Calculated properties

Li2PtO3 (space group C2/m) (at 5 GPa) was studied in r²SCAN, where its first-shell O bond distance (max.) equals 2.132 angstrom and its volume change equals -3.888 %.

Within r²SCAN, monoclinic GaV$_{3}$O$_{8}$ (space group Cm) (-3.6% uniaxial deformation along [010]) is found to have a first-shell O bond distance (max.) of 2.221 angstrom and an average transverse strain of 1.832 %.

FeAs2O (space group Pmc21) (-1.2% uniaxial strain along [100]) was studied in r2SCAN+D3(BJ), where its first-shell O bond distance (max.) equals 1.920 angstrom and its average transverse strain equals 0.431 %.

double perovskite tricalcium tungstate (at 3 GPa) was studied in HSE06, where its first-shell O bond distance (max.) equals 1.926 angstrom and its volume change equals -2.186 %.